RhSn intermetallic (P6/mmm) by GGA-PBEsol → total spin moment per formula unit 0.00 μB
SrNd₂Cu₂O₆ (strontium neodymium copper oxide) (I4/mmm) by r²SCAN (remark: 4f moments left out) → total spin moment per formula unit 0.00 μB
Al₆VGaO₁₂ (aluminum vanadium gallium oxide) (R3) by AM05 (remark: another spin order may be lower) → total spin moment per formula unit 2.0 μB
KVF3 (I4/mcm) by r2SCAN+U → total spin moment per formula unit 0.00 μB
Co₃Ag₃Cu₃InPd₂ (P3m1) by MS2 (remark: another spin order may be lower) → total spin moment per formula unit 5.49 μB
TaCoNiGa intermetallic (P4₂/mmc) by GGA-PBEsol (remark: doubtful; another spin order may be lower) → total spin moment per formula unit 0.81 μB
TiAgAl2 (Fm-3m) by GGA-PBE (remark: another spin order may be lower) → total spin moment per formula unit 0.71 μB
Y₅Si₃O₁₂N (P2₁/m) by r²SCAN → total spin moment per formula unit 0.00 μB
Np₂Pt₂Tl intermetallic (P4/mbm) by LDA (VWN) (remark: not the ground state) → total spin moment per formula unit 7.29 μB
SrPb3S4 (Pm-3m) by r2SCAN+rVV10 → total spin moment per formula unit 0.00 μB
rock-salt lead selenide by r2SCAN+rVV10 → total spin moment per formula unit 0.00 μB
C38-type manganese aluminum germanide by GGA-PBE → total spin moment per formula unit 1.83 μB
Ag₂Zn₇ intermetallic (Cmcm) by r²SCAN → total spin moment per formula unit 0.00 μB
Ag2MgSiS4 (I-4) by HSE06+D3 → total spin moment per formula unit 0.00 μB
Ba4CuN3 (P-1) by r²SCAN → total spin moment per formula unit 0.00 μB
Cs2(N3)(OH) (Pnma) by r²SCAN → total spin moment per formula unit 0.00 μB
CrCl₂I (Cmcm) by LDA (remark: not the ground state) → total spin moment per formula unit 3.0 μB
Ba8In2Ga (P-1) by r²SCAN → total spin moment per formula unit 1.00 μB
Ti₂Cu₃ intermetallic (P4/nmm) by vdW-DF2 → total spin moment per formula unit 0.37 μB
triclinic CuWO4 (P-1) by GGA-PBEsol (remark: not the ground state; doubtful: two programs disagree under PBEsol) → total spin moment per formula unit 0.98 μB
EuHf(SO₄)₃ (R3c) by r²SCAN → total spin moment per formula unit 7.00 μB
YbHf₆O₁₀N₂ (P1) by r2SCANh → total spin moment per formula unit 0.00 μB
Ba₂VO₄ (barium vanadium oxide) (I4/mmm) by optB86b-vdW (remark: other calculations of this phase find no net moment) → total spin moment per formula unit 0.78 μB
NaCa₄B₃N₆ (Im3̄m) by r2SCAN+rVV10 → total spin moment per formula unit 0.00 μB
Tm₅Al₂Sb (thulium aluminum antimonide) (Fmmm) by r²SCAN (remark: 4f moments left out) → total spin moment per formula unit 0.89 μB
L10 NiPt (P4/mmm) by LDA → total spin moment per formula unit 0.58 μB
PbTaSe₂ (lead tantalum selenide) (P6̄m2) by r²SCAN → total spin moment per formula unit 0.00 μB
K₂Pt₃Te₄ (potassium platinum telluride) (Fmmm) by r2SCAN+rVV10 → total spin moment per formula unit 0.00 μB
colquiriite-type LiCaCrF₆ by GGA-PBEsol → total spin moment per formula unit 3.00 μB
BiHg₃Se₃SBr (P6₃mc) by r2SCAN+rVV10 → total spin moment per formula unit 0.00 μB
BaLa₅Sb₃ (barium lanthanum antimonide) (I4/mmm) by GGA-PBE → total spin moment per formula unit 0.00 μB
HfTi₃Zn₂ intermetallic (P3̄m1) by r²SCAN (remark: doubtful; another spin order may be lower) → total spin moment per formula unit 3.93 μB